Computed values

Calculations on Ru3Rh3Pt (P63/m) with r²SCAN yield a permittivity at 633 nm (ε1) of -16 and a permittivity at 633 nm (ε2) of 46.
With r²SCAN, we obtain for ScCuB4 (Pbam) a permittivity at 633 nm (ε1) of 1.9 and a permittivity at 633 nm (ε2) of 12.
With r²SCAN, we obtain for ZrAg2 (I4/mmm) a permittivity at 633 nm (ε1) of -2.2 and a permittivity at 633 nm (ε2) of 24.
With r²SCAN, we obtain for LaMg2Ag3 (P4/mmm) a permittivity at 633 nm (ε1) of -12 and a permittivity at 633 nm (ε2) of 15.
With r²SCAN, we obtain for BaAuZn2Al (Imm2) a permittivity at 633 nm (ε1) of -8.8 and a permittivity at 633 nm (ε2) of 19.
Calculations on SrLa4Te5 (I4/mmm) with r²SCAN+rVV10 yield a permittivity at 633 nm (ε1) of 0.69 and a permittivity at 633 nm (ε2) of 3.6.
Calculations on ScZn4Ga2 (Cmmm) with r²SCAN yield a permittivity at 633 nm (ε1) of -0.31 and a permittivity at 633 nm (ε2) of 29.
With r²SCAN+rVV10, we obtain for LaAuSb2 (I4/mmm) a permittivity at 633 nm (ε1) of 10 and a permittivity at 633 nm (ε2) of 25.
Calculations on LaRh5SnP2 (P4/mmm) with r²SCAN yield a permittivity at 633 nm (ε1) of 4.2 and a permittivity at 633 nm (ε2) of 17.
Calculations on VMnFeSi (F-43m) with r²SCAN yield a permittivity at 633 nm (ε1) of 39 and a permittivity at 633 nm (ε2) of 45.
With r²SCAN, we obtain for PdSi2P3 (Imm2) a permittivity at 633 nm (ε1) of 15 and a permittivity at 633 nm (ε2) of 5.5.
Calculations on FeNi2Ir (Pmmn) with r²SCAN yield a permittivity at 633 nm (ε1) of 1.3 and a permittivity at 633 nm (ε2) of 39.
With r²SCAN, we obtain for Ba2Au6GeSb (C2/m) a permittivity at 633 nm (ε1) of -6.8 and a permittivity at 633 nm (ε2) of 12.
Calculations on bct Sn (I4/mmm) with r²SCAN yield a permittivity at 633 nm (ε1) of -41 and a permittivity at 633 nm (ε2) of 19.
With r²SCAN, we obtain for YAuZn4 (Cmcm) a permittivity at 633 nm (ε1) of -13 and a permittivity at 633 nm (ε2) of 14.
Calculations on Ti3TaIr12 (P4/mmm) with r²SCAN yield a permittivity at 633 nm (ε1) of 29 and a permittivity at 633 nm (ε2) of 32.
Calculations on Ni4IrZn3 (Pmma) with r²SCAN yield a permittivity at 633 nm (ε1) of -11 and a permittivity at 633 nm (ε2) of 23.
With r²SCAN+rVV10, we obtain for Y6Ge2BiSe3 (C2/m) a permittivity at 633 nm (ε1) of 6.5 and a permittivity at 633 nm (ε2) of 9.9.
Calculations on Nb14WGe (Cmmm) with r²SCAN yield a permittivity at 633 nm (ε1) of -5.9 and a permittivity at 633 nm (ε2) of 24.
With r²SCAN, we obtain for Y3Ni4Cu2 (C2/m) a permittivity at 633 nm (ε1) of -3.7 and a permittivity at 633 nm (ε2) of 19.
Calculations on Mg2ZrRh4Ga (P4/mmm) with r²SCAN yield a permittivity at 633 nm (ε1) of 1.2 and a permittivity at 633 nm (ε2) of 21.
With r²SCAN, we obtain for LuAlSi (Cmcm) a permittivity at 633 nm (ε1) of 5.2 and a permittivity at 633 nm (ε2) of 26.
Calculations on Zr4IrCu (P4/mmm) with r²SCAN yield a permittivity at 633 nm (ε1) of 1.6 and a permittivity at 633 nm (ε2) of 26.
Calculations on YCu3O4 (Pm-3n) with r²SCAN+U yield a permittivity at 633 nm (ε1) of 3.8 and a permittivity at 633 nm (ε2) of 0.11.
With r²SCAN, we obtain for ZrTaW4 (F-43m) a permittivity at 633 nm (ε1) of 13 and a permittivity at 633 nm (ε2) of 33.
With r²SCAN, we obtain for Rh2Si (Fm-3m) a permittivity at 633 nm (ε1) of -8.8 and a permittivity at 633 nm (ε2) of 11.
With r²SCAN, we obtain for Ba3Cu3Ga8 (Immm) a permittivity at 633 nm (ε1) of -0.35 and a permittivity at 633 nm (ε2) of 25.
Calculations on Co4AgGa5 (P4/mmm) with r²SCAN yield a permittivity at 633 nm (ε1) of -0.59 and a permittivity at 633 nm (ε2) of 17.
Calculations on YAgAl (Pnma) with r²SCAN yield a permittivity at 633 nm (ε1) of -4.9 and a permittivity at 633 nm (ε2) of 11.
Calculations on BaAg2Au4 (I4/mmm) with r²SCAN yield a permittivity at 633 nm (ε1) of -7.3 and a permittivity at 633 nm (ε2) of 17.
Calculations on Pd2BiAs (R-3m) with r²SCAN yield a permittivity at 633 nm (ε1) of -13 and a permittivity at 633 nm (ε2) of 22.
With r²SCAN, we obtain for Y3CuSe2 (C2/m) a permittivity at 633 nm (ε1) of -0.40 and a permittivity at 633 nm (ε2) of 6.9.